Ba-Ga-Sn compound Ba₃Ga₈Sn₃ (#12) by DFT (r2SCAN) -> avg. Bader vol. (Ba) 26.6 Å³, avg. Bader vol. (Ga) 23.2 Å³, avg. Bader vol. (Sn) 30.2 Å³
ordered Hf₀.₇₅Zr₀.₂₅Mn₂ (#160) by DFT (r2SCAN) -> avg. Bader vol. (Hf) 15.8 Å³, avg. Bader vol. (Zr) 15.3 Å³, avg. Bader vol. (Mn) 16.1 Å³
Ca-Au-Zn-Sn compound Ca₂AuZnSn₂ (#187) by DFT (r2SCAN) -> avg. Bader vol. (Ca) 14.8 Å³, avg. Bader vol. (Au) 30.3 Å³, avg. Bader vol. (Zn) 22.6 Å³, avg. Bader vol. (Sn) 33.5 Å³
Y2RhPd (P4/mmm) by DFT (r2SCAN) -> avg. Bader vol. (Y) 15.0 Å³, avg. Bader vol. (Rh) 26.8 Å³, avg. Bader vol. (Pd) 25.8 Å³
Sc3Ti2NbN6 (C2/m) by DFT (r2SCAN) -> avg. Bader vol. (Sc) 8.5 Å³, avg. Bader vol. (Ti) 8.0 Å³, avg. Bader vol. (Nb) 10.8 Å³, avg. Bader vol. (N) 12.3 Å³
chromium manganese zinc carbide (Cr₂Mn₄Zn₃C₃) (#15) by DFT (r2SCAN) -> avg. Bader vol. (Cr) 10.1 Å³, avg. Bader vol. (Mn) 10.3 Å³, avg. Bader vol. (Zn) 15.5 Å³, avg. Bader vol. (C) 9.6 Å³
La2Zn5Ge (Cmcm) by DFT (r2SCAN) -> avg. Bader vol. (La) 22.7 Å³, avg. Bader vol. (Zn) 18.1 Å³, avg. Bader vol. (Ge) 27.6 Å³
In₂GeS (#122) by r²SCAN+rVV10 -> avg. Bader vol. (In) 24.4 Å³, avg. Bader vol. (Ge) 30.0 Å³, avg. Bader vol. (S) 30.7 Å³
C10H16FeN6O2 (Cc) by r²SCAN+rVV10 -> avg. Bader vol. (Fe) 11.4 Å³, avg. Bader vol. (C) 10.0 Å³, avg. Bader vol. (O) 17.0 Å³, avg. Bader vol. (N) 11.7 Å³, avg. Bader vol. (H) 6.3 Å³
molybdenum manganese gallium nitride (MoMn₂GaN) (#123) by DFT (r2SCAN) -> avg. Bader vol. (Mo) 15.4 Å³, avg. Bader vol. (Mn) 11.3 Å³, avg. Bader vol. (Ga) 16.5 Å³, avg. Bader vol. (N) 8.9 Å³
C19H15N3O3 (P-1) by r²SCAN+rVV10 -> avg. Bader vol. (C) 9.7 Å³, avg. Bader vol. (H) 5.9 Å³, avg. Bader vol. (O) 16.4 Å³, avg. Bader vol. (N) 14.8 Å³
calcium bismuth sulfide (Ca₄Bi₂S) (#142) by r²SCAN+rVV10 -> avg. Bader vol. (Ca) 15.9 Å³, avg. Bader vol. (Bi) 63.9 Å³, avg. Bader vol. (S) 29.3 Å³